{"compound": "AuCsIBr2", "space_group": "I4/mmm", "method": "r²SCAN+rVV10", "net magnetic moment per formula unit [μB]": 0.00}
{"compound": "InGd3O", "space_group": "P-4m2", "method": "DFT-r2SCAN", "net magnetic moment per formula unit [μB]": 0.00}
{"compound": "PuLa2S3", "space_group": "P-3m1", "method": "DFT-r2SCAN", "net magnetic moment per formula unit [μB]": 5.54}
{"compound": "Nb6Mg3O11", "space_group": "P-3m1", "method": "DFT-r2SCAN", "net magnetic moment per formula unit [μB]": 0.00}
{"compound": "PbIn2CoO6", "space_group": "R3", "method": "DFT-PBEsol", "remark": "another spin order may be lower", "net magnetic moment per formula unit [μB]": 3.11}
{"compound": "Be2Co", "space_group": "I4/mmm", "method": "DFT-r2SCAN", "net magnetic moment per formula unit [μB]": 0.00}
{"compound": "P2BrCl7", "space_group": "Cm", "method": "r²SCAN+D4", "net magnetic moment per formula unit [μB]": 0.00}
{"compound": "MnLi2Se2Cl", "space_group": "P-3m1", "method": "DFT-r2SCAN", "remark": "the magnetic order is undecided", "net magnetic moment per formula unit [μB]": 4.00}
{"compound": "PbS", "space_group": "Cmcm", "method": "DFT-PBEsol", "net magnetic moment per formula unit [μB]": 0.00}
{"compound": "LuHO", "space_group": "F-43m", "method": "r²SCAN+rVV10", "net magnetic moment per formula unit [μB]": 0.00}
{"compound": "MgAlH5", "space_group": "C2/c", "method": "DFT-r2SCAN", "net magnetic moment per formula unit [μB]": 0.00}
{"compound": "LuBO3", "space_group": "Imma", "method": "PBE0", "net magnetic moment per formula unit [μB]": 0.00}
{"compound": "zinc blende BeS", "method": "DFT-HSE06", "net magnetic moment per formula unit [μB]": 0.00}
{"compound": "PbMgS2", "space_group": "R-3m", "method": "DFT-r2SCAN", "net magnetic moment per formula unit [μB]": 0.00}
{"compound": "LuAgMgTe3", "space_group": "P63mc", "method": "DFT-r2SCAN", "net magnetic moment per formula unit [μB]": 0.00}
{"compound": "V4BeGeC2", "space_group": "P-6m2", "method": "DFT-r2SCAN", "net magnetic moment per formula unit [μB]": 0.00}
{"compound": "PtFe3", "space_group": "P-6m2", "method": "DFT-r2SCAN", "net magnetic moment per formula unit [μB]": 0.00}
{"compound": "HfFe2CaO6", "space_group": "R32", "method": "DFT-PBEsol", "remark": "another spin order may be lower", "net magnetic moment per formula unit [μB]": 5.73}
{"compound": "Zr8N5", "space_group": "C2/m", "method": "DFT-r2SCAN", "net magnetic moment per formula unit [μB]": 0.00}
{"compound": "GdPb2NaTe4", "space_group": "I4/mmm", "method": "DFT-r2SCAN", "net magnetic moment per formula unit [μB]": 0.00}
{"compound": "Ni4Pt5Co", "space_group": "P4/mmm", "method": "DFT-PBEsol", "remark": "another spin order may be lower", "net magnetic moment per formula unit [μB]": 6.45}
{"compound": "VN2O7", "space_group": "P21/c", "method": "r²SCAN+U+rVV10", "net magnetic moment per formula unit [μB]": 0.00}
{"compound": "ZrFeGe2", "space_group": "Pbam", "method": "DFT-r2SCAN", "net magnetic moment per formula unit [μB]": 0.00}
{"compound": "NiNb", "space_group": "R-3m", "method": "DFT-r2SCAN", "remark": "the magnetic order is undecided", "net magnetic moment per formula unit [μB]": 0.3}
{"compound": "In2CaTe4", "space_group": "I-42m", "method": "DFT-r2SCAN", "net magnetic moment per formula unit [μB]": 0.00}
{"compound": "NaScS2", "space_group": "R-3m", "method": "r²SCAN+rVV10", "net magnetic moment per formula unit [μB]": 0.00}
{"compound": "CdMg4S5", "space_group": "I-4", "method": "r²SCAN+rVV10", "net magnetic moment per formula unit [μB]": 0.00}
{"compound": "Ce3N4", "space_group": "I-43d", "method": "DFT-HSE06", "net magnetic moment per formula unit [μB]": 0.00}
{"compound": "Al2Pd2Sr", "space_group": "P4/nmm", "method": "DFT-r2SCAN", "net magnetic moment per formula unit [μB]": 0.00}
{"compound": "In2HgPbSe4", "space_group": "I222", "method": "HSEsol", "net magnetic moment per formula unit [μB]": 0.00}
{"compound": "CoMg3F8", "space_group": "C2/m", "method": "DFT-HSE06", "remark": "another spin order may be lower", "net magnetic moment per formula unit [μB]": 3.0}
{"compound": "Bi3S5", "space_group": "P-1", "method": "r²SCAN+rVV10", "net magnetic moment per formula unit [μB]": 0.00}